DFT results

Crystal, Space group, Case, Functional, Result
CsRbTeSe, No. 156, -, PET-OMAD-S (machine-learned potential), lowest zone-center optical phonon frequency (negative if imaginary) 29.12 cm⁻¹
Mg₂GaPN₄, No. 31, +1.6% biaxial strain parallel to (001), r²SCAN+D3(BJ), lowest zone-center optical phonon frequency (negative if imaginary) 154.5 cm⁻¹; direction-averaged optical dielectric constant 4.392; directionally averaged long-wavelength refractive index 2.096
B19 MoIr, Pmma, +1% biaxial strain in the (001) plane, r²SCAN, lowest zone-center optical phonon frequency (negative if imaginary) 75.34 cm⁻¹
SrCa3S4, P4/mmm, -1.5% uniaxial strain along [110], HSE, lowest zone-center optical phonon frequency (negative if imaginary) 74.23 cm⁻¹
CaNiF₆, No. 148, -, PBEsol+U, lowest zone-center optical phonon frequency (negative if imaginary) 108.4 cm⁻¹; direction-averaged optical dielectric constant 2.837; directionally averaged long-wavelength refractive index 1.684
Ta₃Pd₂, No. 139, +2% biaxial strain parallel to (001), HSE, lowest zone-center optical phonon frequency (negative if imaginary) 96.97 cm⁻¹
Zr₂N, No. 136, -, SevenNet-0 (machine-learned potential), lowest zone-center optical phonon frequency (negative if imaginary) 97.91 cm⁻¹
TaVCu₆Zn₄, No. 139, under 20 GPa pressure, MACE-MPA-0 (machine-learned potential), lowest zone-center optical phonon frequency (negative if imaginary) 95.31 cm⁻¹
HfNiCuAl, No. 216, -, HSE, lowest zone-center optical phonon frequency (negative if imaginary) 126.8 cm⁻¹
ZnIn₃AsTe₄, No. 1, -, GGA-PBEsol, lowest zone-center optical phonon frequency (negative if imaginary) 53.25 cm⁻¹
SnN, P-62m, -, HSE, lowest zone-center optical phonon frequency (negative if imaginary) 74.59 cm⁻¹
HfGe, No. 63, -, GGA-PBEsol, lowest zone-center optical phonon frequency (negative if imaginary) 83.13 cm⁻¹